First-principles data

Compound & Space group & Functional & Result \\
\hline
rhombohedral PbZnSSe & R3m, rhombohedral & PET-OMAD-S (machine-learned potential) & unit-cell volume (hexagonal axes, 12 atoms) 323.5 Å³ \\
AlVO4 & Cmcm & PET-MAD-S 1.6 (machine-learned potential) & unit-cell volume (24 atoms) 259.0 Å³ \\
monoclinic Tl$_{2}$MgGeSe$_{4}$ & C2/c, monoclinic & r2SCAN+rVV10 & unit-cell volume 1822 Å³; number of formula units Z 8 \\
orthorhombic SiGe$_{7}$ & Pmm2, orthorhombic & r2SCAN meta-GGA & unit-cell volume 179.5 Å³; number of formula units Z 1; volume per atom 22.44 Å³ \\
tetragonal Sn$_{6}$GaBi & P4/mmm, tetragonal & MACE-MPA-0 (machine-learned potential) & unit-cell volume (Z = 1) 217.1 Å³ \\
hexagonal V$_{2}$Mo & P6$_{3}$/mmc, hexagonal & SevenNet-0 (machine-learned potential) & unit-cell volume (Z = 4) 170.3 Å³; volume per atom 14.19 Å³ \\
orthorhombic CuInTe$_{2}$ & Pmn2$_{1}$, orthorhombic & DFT (PBEsol) & unit-cell volume 237.3 Å³; number of formula units Z 2 \\
orthorhombic Ga$_{3}$AlAs$_{4}$ & Amm2, orthorhombic & PET-OMat-S (machine-learned potential) & unit-cell volume 380.0 Å³; number of formula units Z 2 \\
orthorhombic MnNiGe & Pnma & r2SCAN meta-GGA & unit-cell volume 158.0 Å³; number of formula units Z 4 \\
monoclinic As$_{2}$Te$_{3}$ & P2$_{1}$/c, monoclinic & r2SCAN+rVV10 & unit-cell volume 617.0 Å³; number of atoms in the cell 20 \\
Sr6CaSn(BO3)6 & R-3 & r2SCAN meta-GGA & unit-cell volume (hexagonal axes, Z = 3) 1208 Å³ \\
PdAu4Al & Amm2 & DFT (PBEsol) & unit-cell volume 193.4 Å³; number of atoms in the cell 12; volume per atom 16.12 Å³ \\
orthorhombic Sc$_{2}$AlN$_{3}$ & Immm, orthorhombic & r2SCAN meta-GGA & unit-cell volume 125.1 Å³; number of formula units Z 2; volume per atom 10.42 Å³ \\
Mg3Pd & P63cm & r2SCAN meta-GGA & unit-cell volume 460.6 Å³; number of formula units Z 6 \\
hexagonal InTe & P6$_{3}$/mmc, hexagonal & r2SCAN+rVV10 & unit-cell volume 287.4 Å³; number of formula units Z 4 \\
hexagonal Ti$_{2}$CrRuN$_{4}$ & P$\bar{6}$m2, hexagonal & HSE06 hybrid DFT & unit-cell volume 73.10 Å³; number of formula units Z 1 \\
monoclinic KSi$_{2}$P$_{3}$ & C2/c, monoclinic & LAK & unit-cell volume 2189 Å³; number of formula units Z 16 \\
Hf3S2Se2Te2 & P3m1 & HSE06+D3(BJ) & unit-cell volume (Z = 1) 219.2 Å³ \\
tetragonal CrAu$_{4}$ & I4/m, tetragonal & PET-OMat-S (machine-learned potential) & unit-cell volume 172.6 Å³; number of atoms in the cell 10; volume per atom 17.26 Å³ \\
orthorhombic Y$_{3}$Ir & Pnma, orthorhombic & r2SCAN meta-GGA & unit-cell volume (Z = 4) 434.6 Å³ \\
tetragonal KInTe$_{2}$ & I4/mcm, tetragonal & r2SCAN meta-GGA & unit-cell volume (Z = 4) 667.5 Å³ \\
Ag₄PbSiS₆ & Cm & DFT-LDA & unit-cell volume 522.1 Å³; number of atoms in the cell 24 \\
monoclinic NaLiCs$_{2}$S$_{2}$ & C2/m, monoclinic & DFT-LDA & unit-cell volume 366.0 Å³; number of formula units Z 2; volume per atom 30.50 Å³ \\
orthorhombic Sr$_{2}$HfTiO$_{6}$ & Pmm2, orthorhombic & DFT (PBEsol) & unit-cell volume (10 atoms) 129.4 Å³ \\
monoclinic Bi$_{5}$Fe$_{2}$O$_{12}$ & C2/m, monoclinic & r2SCAN+U & unit-cell volume 517.9 Å³; number of formula units Z 2 \\
akimotoite (MgSiO$_{3}$) & - & PET-OMat-S+D3(BJ) (machine-learned potential) & unit-cell volume (hexagonal axes, Z = 6) 265.9 Å³ \\
trigonal Al$_{6}$P$_{3}$AsSb$_{2}$ & P3m1, trigonal & DFT-LDA & unit-cell volume 276.0 Å³; number of formula units Z 1 \\
monoclinic Na$_{2}$VO(P$_{2}$O$_{7}$) & P2$_{1}$/c, monoclinic & r2SCAN+U & unit-cell volume 636.5 Å³; number of atoms in the cell 52 \\
monoclinic BaNa$_{2}$HfSe$_{3}$S & Cm, monoclinic & BEEF-vdW & unit-cell volume 461.1 Å³; number of formula units Z 2 \\
rhombohedral K$_{2}$AuH & R$\bar{3}$m, rhombohedral & WC & unit-cell volume (hexagonal axes) 335.3 Å³; number of atoms in the cell 12 \\
rhombohedral CdZn$_{6}$Se$_{7}$ & R3m, rhombohedral & Stillinger-Weber (force field) & unit-cell volume (hexagonal axes, Z = 3) 984.2 Å³ \\
Ta3Se2S4 & C2/m & r2SCAN+rVV10 & unit-cell volume (18 atoms) 368.6 Å³ \\